Mg4Au2Ga in R-3m
functional: DFT (r2SCAN)
mean net atomic charge of Mg from Bader analysis: 1.55 e
mean net atomic charge of Au from Bader analysis: -2.58 e
mean net atomic charge of Ga from Bader analysis: -1.05 e

Sc11Ir4Sn9 in Cmmm, Mössbauer hyperfine parameters of 193Ir
functional: DFT (r2SCAN)
Ir Mössbauer isomer shift with respect to iridium metal: 1.13 mm/s

YBiO2Se in P21/m
functional: DFT (r2SCAN)
elastic tensor component C46: -19.1 GPa

MgCdGe2As4 in P1
functional: DFT (PBEsol)
V/N: 24.8 Å³ per atom

antiperovskite lithium oxybromide
functional: DD-RSH-CAM with spin-orbit coupling
calculated DD-RSH-CAM minimum direct gap minus fundamental gap: 0.00 eV

C15 HfCo2 in Fd-3m
functional: DFT (r2SCAN)
calculated fundamental gap including spin–orbit effects: 0.00 eV

Hf2Fe2RhPdAl2 in P-4m2
functional: DFT (PBEsol)
formation energy: -0.64 eV per atom

ordered Mo0.25W0.75O3 in Pm, (001) plane strained biaxially by +0.8%
functional: hybrid DFT (HSE06)
frequency of the lowest Γ-point optical mode (negative values denote imaginary frequencies): -146.6 cm-1

SrLaMnO4 in I4mm
functional: r2SCAN+U
resistivity–mean free path product along the worst axis: 509 ×10⁻¹⁶ Ω m²
current spin polarization: 100 %

Tl2NpO4 in I4/mmm
functional: DFT (r2SCAN)
energy above the convex hull: 0.0 meV atom⁻¹
cohesive energy of the solid: 4.97 eV per atom
theoretical density: 9.04 g/cm^3
formation energy with SOC: -2.109 eV per atom

a-Hf0.91Zr0.09O1.797N0.135
functional: r2SCAN+rVV10
remark: a learned potential made the glass
harmonic heat capacity at 100 K: 0.116 J/g·K
harmonic heat capacity at 150 K: 0.173 J/g·K
harmonic heat capacity at 200 K: 0.217 J/g·K
harmonic heat capacity at 250 K: 0.250 J/g·K
harmonic heat capacity at 300 K: 0.275 J/g·K
harmonic heat capacity at 400 K: 0.306 J/g·K

Co2Al9 in P21/c, Sn in dilute solid solution
functional: DFT (r2SCAN)
remark: it replaces Al
solution energy referenced to the solute chemical potential at saturation: 0.74 eV
solute misfit volume: 6.2 Å³ per solute atom

wurtzite zinc oxide in P63mc, Al_Zn–V_O pair
functional: PBE0
(+/3+) charge transition level above the VBM: 2.00 eV

Sc6Rh2Ag in Immm
functional: DFT (r2SCAN)
ε2^inter(0.5 eV): 65
ε2^inter(0.75 eV): 50
ε2^inter(1 eV): 40
ε2^inter(1.25 eV): 34
ε2^inter(1.5 eV): 25
ε2^inter(2 eV): 17

ScInO3 in P63/mmc
functional: DFT (r2SCAN)
static relative permittivity: 15.3

lead iodide (0001) [4H polytype]/indium antimonide (111)A interface
functional: r2SCAN+rVV10
separation work: 0.251 J/m²
d_min (film–substrate): 3.47 angstrom
interface dipole (ID): -0.186 eV